[PBEsol] K₄MgCdSn₂ (space group No. 187): volume of the unit cell = 282.9 Å³, number of atoms in the cell = 8
[r²SCAN] SrNiSn₃ (space group No. 107): volume of the unit cell (Z = 2) = 245.8 Å³, volume per atom = 24.58 Å³
[PBEsol] Fe₅Ni (space group No. 65): volume of the conventional unit cell = 130.0 Å³, number of formula units Z = 2
[MS-PBEl] NaCl-type scandium monoselenide: conventional cell volume = 165.5 Å³, number of atoms in the cell = 8
[MACE-MPA-0 (machine-learned potential)] scandium aluminate (space group No. 155): unit cell volume (hexagonal axes) = 618.3 Å³, number of atoms in the cell = 60
[r²SCAN] AlBNP (space group No. 25): unit-cell volume = 44.65 Å³, number of atoms in the cell = 4
[rev-vdW-DF2] MgLu₃O (space group No. 221): unit cell volume = 102.5 Å³, number of atoms in the cell = 5
[rigid-ion Morse (force field)] BaNi₂Sn₂O₇ (space group No. 139) (remark: not the ground state): unit cell volume = 292.5 Å³, number of atoms in the cell = 24, volume per atom = 12.19 Å³
[rev-vdW-DF2] CdClI (space group No. 2): unit cell volume = 183.1 Å³, number of atoms in the cell = 6
[PBEsol] theta-tantalum mononitride: unit cell volume (Z = 1) = 21.31 Å³
[r2SCAN+rVV10] La₂InTe (space group No. 166): volume of the conventional unit cell (hexagonal axes, Z = 3) = 414.0 Å³
[PBEsol] CePdSb (space group P63/mmc): unit cell volume (Z = 2) = 139.8 Å³
[r2SCAN+rVV10] Sr6Zn2As2Se5 (space group R-3m): cell volume V (hexagonal axes) = 1238 Å³, number of formula units Z = 3
[PBE] rock salt lanthanum phosphide: cell volume V (Z = 4) = 222.0 Å³, volume per atom = 27.75 Å³
[MACE-MPA-0 (machine-learned potential)] indium antimonate (space group No. 63): unit-cell volume = 363.9 Å³, number of atoms in the cell = 24
[PBEsol] fluorite-type LaH2 (space group Fm-3m): unit cell volume = 175.2 Å³, number of formula units Z = 4
[r²SCAN] Ca2MgTeO6 (space group C2/m): unit cell volume = 233.9 Å³, number of formula units Z = 2, volume per atom = 11.69 Å³
[PET-MAD-S 1.6 (machine-learned potential)] Nb3C2 (space group P4/mbm): volume of the unit cell = 121.7 Å³, number of atoms in the cell = 10, volume per atom = 12.17 Å³
[HSE06+D3] C₂₃H₂₅NO₄ (space group No. 2): cell volume = 988.7 Å³, number of atoms in the cell = 106
[PBEsol] ZrMo₆P₄ (space group No. 187): volume of the conventional unit cell = 160.1 Å³, number of atoms in the cell = 11
[PBEsol] RbMgTeI (space group P3m1): cell volume = 157.5 Å³, number of atoms in the cell = 4
[r²SCAN] lead iron tantalate (space group No. 225): unit cell volume (40 atoms) = 512.1 Å³
[r²SCAN] Na3Ga3Te2O12 (space group Ia-3d): volume of the conventional unit cell (160 atoms) = 1894 Å³
[r²SCAN] Y₈CP₃Se₃ (space group No. 166): volume of the unit cell (hexagonal axes, 45 atoms) = 1083 Å³, volume per atom = 24.07 Å³
[PBE] Lu₃Ni₁₁C₄ (space group No. 191): cell volume V = 205.4 Å³, number of formula units Z = 1, volume per atom = 11.41 Å³
[r²SCAN] LiVPt6 (space group P4/mmm): unit cell volume (Z = 1) = 115.4 Å³
[r2SCAN+rVV10] PdC₁₀N₂H₁₀I₂ (space group No. 12): unit cell volume = 635.5 Å³, number of atoms in the cell = 50, volume per atom = 12.71 Å³
[GFN1-xTB (tight binding)] SnGeSi₄ (space group No. 44): conventional cell volume = 286.3 Å³, number of formula units Z = 2
[r2SCAN+rVV10] Bi4Te5Se (space group C2/m): unit cell volume = 700.0 Å³, number of formula units Z = 2
[PBEsol] CaHgF₂I₂ (space group No. 166): unit cell volume (hexagonal axes) = 449.0 Å³, number of formula units Z = 3
[LDA] ZnGa₂Se₂S₂ (space group No. 5): unit cell volume (Z = 2) = 296.2 Å³
[r2SCAN+SOC] Ru₄ZnGa₅ (space group No. 123): unit cell volume = 137.4 Å³, number of formula units Z = 1, volume per atom = 13.74 Å³